Computed values

r2SCAN shifted to the HSE06 gap gives NaCdAlF6 in Pnma a refractive index at long wavelengths of 1.42, an electronic permittivity of 2.01, a refractive index at 589 nm of 1.43, a birefringence at long wavelengths of 0.006, a birefringence at 589 nm of 0.007 and a Abbe number of 96.
r2SCAN shifted to the HSE06 gap predicts that NaZnO in C2/m has a refractive index at long wavelengths of 2.00, an electronic permittivity of 3.99, a refractive index at 589 nm of 2.00, a birefringence at long wavelengths of 0.188, a birefringence at 589 nm of 0.453 and an onset of direct absorption at 1 per μm of 1.59 eV.
r2SCAN shifted to the HSE06 gap gives K3Sn(HF2)F6 in C2/c a refractive index at long wavelengths of 1.38, an electronic permittivity of 1.91, a refractive index at 589 nm of 1.39, a birefringence at long wavelengths of 0.017, a birefringence at 589 nm of 0.017 and a Abbe number of 100.
r2SCAN shifted to the HSE06 gap predicts that KBa2Ta3O10 in P4/mmm has a refractive index at long wavelengths of 1.97, an electronic permittivity of 3.88, a refractive index at 589 nm of 2.01, a birefringence at long wavelengths of 0.042, a birefringence at 589 nm of 0.039 and a Abbe number of 33.
r2SCAN+rVV10 shifted to the HSE06 gap predicts that Ba2GeS4 in Pnma has a refractive index at long wavelengths of 2.24, an electronic permittivity of 5.04, a refractive index at 589 nm of 2.34, a birefringence at long wavelengths of 0.066, a birefringence at 589 nm of 0.073 and a Abbe number of 18.
r2SCAN+rVV10 shifted to the HSE06 gap predicts that RbCdInCl6 in P312 has a refractive index at long wavelengths of 1.69, an electronic permittivity of 2.85, a refractive index at 589 nm of 1.71, a birefringence at long wavelengths of 0.011, a birefringence at 589 nm of 0.013 and a Abbe number of 39.
r2SCAN+rVV10 shifted to the HSE06 gap predicts that Mg4SiTe6 in Cc has a refractive index at long wavelengths of 2.56, an electronic permittivity of 6.54, a refractive index at 589 nm of 2.81, a birefringence at long wavelengths of 0.027, a birefringence at 589 nm of 0.050 and an onset of direct absorption at 1 per μm of 2.22 eV.
r2SCAN+rVV10 shifted to the HSE06 gap gives C8H20Br2N2 in P2_1/c a refractive index at long wavelengths of 1.70, an electronic permittivity of 2.88, a refractive index at 589 nm of 1.72, a birefringence at long wavelengths of 0.010, a birefringence at 589 nm of 0.010 and a Abbe number of 47.
r2SCAN+rVV10 shifted to the HSE06 gap predicts that Ag2MgCl6 in P2_1/c has a refractive index at long wavelengths of 2.92, an electronic permittivity of 8.54, a birefringence at long wavelengths of 1.338, a birefringence at 589 nm of 1.269 and an onset of direct absorption at 1 per μm of 1.38 eV.
r2SCAN+U shifted to the HSE06 gap gives NaSrCrF6 in P2_1/c a refractive index at long wavelengths of 1.46, an electronic permittivity of 2.14, a refractive index at 589 nm of 1.47, a birefringence at long wavelengths of 0.012, a birefringence at 589 nm of 0.013 and a Abbe number of 80.
r2SCAN shifted to the HSE06 gap gives Ag2Zn2TeO6 in C2/m a refractive index at long wavelengths of 1.98, an electronic permittivity of 3.91, a refractive index at 589 nm of 2.03, a birefringence at long wavelengths of 0.022, a birefringence at 589 nm of 0.025 and an onset of direct absorption at 1 per μm of 3.43 eV.
r2SCAN shifted to the HSE06 gap gives Ag2CuF4 in C2/m a refractive index at long wavelengths of 1.86, an electronic permittivity of 3.45, a refractive index at 589 nm of 1.93, a birefringence at long wavelengths of 0.153, a birefringence at 589 nm of 0.223 and an onset of direct absorption at 1 per μm of 2.94 eV.
r2SCAN+rVV10 shifted to the HSE06 gap predicts that Rb2Ce2MnSe6 in C2/m has a refractive index at long wavelengths of 2.56, an electronic permittivity of 6.53, a refractive index at 589 nm of 2.24, a birefringence at long wavelengths of 0.497, a birefringence at 589 nm of 0.266 and an onset of direct absorption at 1 per μm of 1.45 eV.
r2SCAN shifted to the HSE06 gap gives CaAu2F8 in P4/mcc a refractive index at long wavelengths of 1.60, an electronic permittivity of 2.56, a refractive index at 589 nm of 1.62, a birefringence at long wavelengths of 0.090, a birefringence at 589 nm of 0.097 and a Abbe number of 43.
r2SCAN+rVV10 shifted to the HSE06 gap gives MgBr2·2H2O in C2/m a refractive index at long wavelengths of 1.68, an electronic permittivity of 2.82, a refractive index at 589 nm of 1.70, a birefringence at long wavelengths of 0.080, a birefringence at 589 nm of 0.082 and a Abbe number of 44.
r2SCAN shifted to the HSE06 gap predicts that Li2TlInF6 in R-3 has a refractive index at long wavelengths of 1.56, an electronic permittivity of 2.42, a refractive index at 589 nm of 1.58, a birefringence at long wavelengths of 0.002, a birefringence at 589 nm of 0.001 and a Abbe number of 41.